r²SCAN run on NbAgS3 (Cmcm) finished: constant-volume heat capacity at 50 K = 28.5 J/(mol K), constant-volume heat capacity at 100 K = 61.0 J/(mol K), constant-volume heat capacity at 200 K = 99.0 J/(mol K), constant-volume heat capacity at 298 K = 111.5 J/(mol K), constant-volume heat capacity at 600 K = 121.0 J/(mol K), constant-volume heat capacity at 1000 K = 123.5 J/(mol K)